Calculated properties

With r2SCAN+rVV10 with HSE06 band edges, we obtain for a R3m MoS2(0001)/Pmc21 AlInN2(010) [wurtzite (10-10)] heterostructure a band offset VBM(MoS2) − VBM(AlInN2) of 0.13 eV and a band offset CBM(MoS2) − CBM(AlInN2) of -0.97 eV. Calculations on a Fd-3m Ge(100)/P21/c Ca3WO6(001) heterostructure with r2SCAN+rVV10 with HSE06 band edges yield a band offset VBM(Ge) − VBM(Ca3WO6) of 3.89 eV and a band offset CBM(Ge) − CBM(Ca3WO6) of -0.0589 eV. With r2SCAN+rVV10 with HSE06 band edges, we obtain for P3221 SiO2(10-10) on R-3 MgTiO3(01-12) a band offset VBM(SiO2) − VBM(MgTiO3) of -0.969 eV and a band offset CBM(SiO2) − CBM(MgTiO3) of 1.63 eV. With r2SCAN+rVV10 with HSE06 band edges, we obtain for a Cmcm Sr3Sn2O7(100)/Ibam SiS2(010) heterostructure a band offset VBM(Sr3Sn2O7) − VBM(SiS2) of 1.95 eV and a band offset CBM(Sr3Sn2O7) − CBM(SiS2) of 2.20 eV. With r2SCAN+rVV10 with HSE06 band edges, we obtain for an I41/a ZrGeO4(001)/Aea2 Si2CN4(100) heterostructure a band offset VBM(ZrGeO4) − VBM(Si2CN4) of -1.74 eV and a band offset CBM(ZrGeO4) − CBM(Si2CN4) of -1.69 eV. Calculations on a Pnnm PtO2(010)/Imma Zn2SnO4(100) [spinel (110)] heterostructure with r2SCAN+rVV10 with HSE06 band edges yield a band offset VBM(PtO2) − VBM(Zn2SnO4) of -0.159 eV and a band offset CBM(PtO2) − CBM(Zn2SnO4) of -0.862 eV. Calculations on a Pbcn MgNb2O6(100)/P63/mmc MoSe2(0001) heterostructure with r2SCAN+rVV10 with HSE06 band edges yield a band offset VBM(MgNb2O6) − VBM(MoSe2) of -0.938 eV and a band offset CBM(MgNb2O6) − CBM(MoSe2) of 2.84 eV. Calculations on R-3m NaLuS2(10-14) on P4/nmm SnO(001) with r2SCAN+rVV10 with HSE06 band edges yield a band offset VBM(NaLuS2) − VBM(SnO) of -1.19 eV and a band offset CBM(NaLuS2) − CBM(SnO) of 1.82 eV. Calculations on P-4m2 InGaAs2(112) [zincblende (110)] on Ia-3 La2O3(110) with r2SCAN+rVV10 with HSE06 band edges yield a band offset VBM(InGaAs2) − VBM(La2O3) of 2.89 eV and a band offset CBM(InGaAs2) − CBM(La2O3) of -1.46 eV. With r2SCAN+rVV10 with HSE06 band edges, we obtain for a Fd-3m Si(110)/R-3m RbTbSe2(10-14) heterostructure (remark: 4f levels left out) a band offset VBM(Si) − VBM(RbTbSe2) of 1.09 eV and a band offset CBM(Si) − CBM(RbTbSe2) of -0.337 eV. Calculations on a Fm-3m YN(100)/Fd-3m Si(100) heterostructure with r2SCAN+rVV10 with HSE06 band edges yield a band offset VBM(YN) − VBM(Si) of -0.831 eV and a band offset CBM(YN) − CBM(Si) of -0.882 eV. With r2SCAN+rVV10 with HSE06 band edges, we obtain for a P-4m2 InGaP2(100) [zincblende (110)]/Fm-3m MgO(100) heterostructure a band offset VBM(InGaP2) − VBM(MgO) of 1.96 eV and a band offset CBM(InGaP2) − CBM(MgO) of -2.95 eV.